When InHgN3O6 [R3, rhombohedral] is calculated with r2SCAN meta-GGA, the unit-cell volume (hexagonal axes, 33 atoms) is 487.7 Å³ and the volume per atom is 14.78 Å³.
When AlNi5 [Pmmn, orthorhombic] is calculated with DFT (PBEsol), the unit-cell volume (Z = 2) is 128.6 Å³.
When NaBHfO4 [I-4] is calculated with DFT (PBEsol), the unit-cell volume is 191.9 Å³ and the number of atoms in the cell is 14.
We ran r2SCAN+U on FeNi13O14 [C2/m, monoclinic] and found that its unit-cell volume (Z = 2) is 516.3 Å³.
When Pd2AgCo2Si5 [P4mm, tetragonal] is calculated with DFT (PBEsol), the unit-cell volume is 130.0 Å³, the number of atoms in the cell is 10 and the volume per atom is 13.00 Å³.
When CoFeTiSi [F-43m, cubic] is calculated with MS-B86bl, the unit-cell volume is 184.5 Å³ and the number of formula units Z is 4.
When BiY2PS2 [P-4m2, tetragonal] is calculated with r2SCAN meta-GGA, the unit-cell volume is 133.5 Å³, the number of atoms in the cell is 6 and the volume per atom is 22.25 Å³.
We ran PET-MAD-S 1.6+D3(BJ) (machine-learned potential) on ZnSeF [C2] and found that its unit-cell volume is 240.2 Å³, its number of atoms in the cell is 12 and its volume per atom is 20.02 Å³.
We ran HSE06 hybrid DFT on SnO2 [C2/m, monoclinic] and found that its unit-cell volume (18 atoms) is 229.5 Å³.
When AlZr3N [Cmcm, orthorhombic] is calculated with DFT (PBEsol), the unit-cell volume is 341.9 Å³ and the number of formula units Z is 4.
We ran DFT (PBE) on cubic NbN and found that its unit-cell volume is 88.29 Å³ and its number of formula units Z is 4.
When CdHg2Se3 [Imm2, orthorhombic] is calculated with r2SCAN+rVV10, the unit-cell volume is 345.6 Å³ and the number of atoms in the cell is 12.